First-principles data

Calculations on Ta2NbIr (Ama2) with DFT-r2SCAN yield a dNN(Ta–Nb) of 2.56 angstrom, a minimum Ta–Ta interatomic distance of 2.58 angstrom and a dNN(Ta–Ir) of 2.86 angstrom.